At the r2SCAN meta-GGA level, RbScHBP2O9 (P-1) shows an isochoric heat capacity (50 K) of 39 J/(mol K), an isochoric heat capacity (100 K) of 92 J/(mol K), an isochoric heat capacity (200 K) of 172 J/(mol K), an isochoric heat capacity (298 K) of 226 J/(mol K), an isochoric heat capacity (600 K) of 309 J/(mol K) and an isochoric heat capacity (1000 K) of 344 J/(mol K). At the r2SCAN meta-GGA level, Au₂CaZn (Pnma, No. 62) shows an energy above hull of 0.0 meV/atom, a cohesive energy of 3.24 eV/atom, a states at Fermi level of 0.36 per eV per atom, an unenhanced Sommerfeld coefficient of 3.40 mJ/(mol K²), a density of 10.25 g/cm³ and a formation energy with spin-orbit coupling of -0.646 eV/atom.